Computed values

DFT-r2SCAN gives YMnAl₃ (#62) a magnetization of 0.37 T and a degree of spin polarisation at the Fermi energy of -5 %.

r2SCAN+U predicts that BiFeO₃ (#15) (at T = 300 K) has a phonon frequency below which 50% of the heat is carried for a grain size of 100 nm of 67 cm-1 and a phonon frequency below which 90% of the heat is carried for a grain size of 100 nm of 295 cm-1.